DFT results

Q: What does r²SCAN give for the (001) surface of LiCuSb [P4/nmm]?
A: The surface energy is 0.34 J/m².

Q: What does r2SCAN+U give for the (210) surface of K2NaMoF6 [Fm-3m] (ending in half a plane of K2F2 over NaMoF4)?
A: The surface energy is 0.62 J/m².

Task: estimate the r²SCAN result for Zn19Sn(CN2)20(1 -1 0) surface [P1].
Answer: surface energy 0.38 J/m²

Task: estimate the r2SCAN+rVV10 result for the (101) surface of Sn5TeSe4 [C2/m] (ending in Sn5TeSe4 over Sn5TeSe4).
Answer: surface energy 0.33 J/m²

Q: What does r²SCAN give for the (110) surface of Ag2CuSbTe4 [I-42m]?
A: The surface energy is 0.25 J/m².

Q: What does r²SCAN give for Cs12Hg11SnSb12Se36(2 0 -1) surface [Cm]?
A: The surface energy is 0.21 J/m².

Q: What does r²SCAN give for MgZrCo4(1 1 0) surface [F-43m]?
A: The surface energy is 2.17 J/m².

Task: estimate the r²SCAN result for the (100) surface of Ta2Ir [P42/mnm].
Answer: surface energy 3.03 J/m²

Task: estimate the r²SCAN result for the (001) surface of ErCrCoSi2 [P4/mmm].
Answer: surface energy 1.84 J/m²

Q: What does r²SCAN give for NdPaC2(1 0 1) surface [P2/m]?
A: The surface energy is 1.13 J/m².

Task: estimate the r2SCAN+rVV10 result for Dy3GaS6(0 2 1) surface [Cmc2_1].
Answer: surface energy 0.78 J/m²

Q: What does r²SCAN give for HoMg2Co9(11-26) surface [R-3m]?
A: The surface energy is 1.93 J/m².

Q: What does r²SCAN give for Mg4Nb2WO12(10-17) surface [R-3]?
A: The surface energy is 1.02 J/m².

Q: What does r²SCAN give for Co3Ni24Ge5(1 1 1) surface [Pm-3m]?
A: The surface energy is 1.85 J/m².

Task: estimate the r²SCAN result for CaYMnZrO6(1 1 -1) surface [Cc].
Answer: surface energy 1.27 J/m²

Q: What does r2SCAN+U give for O3-potassium chromite(10-14) surface?
A: The surface energy is 0.69 J/m².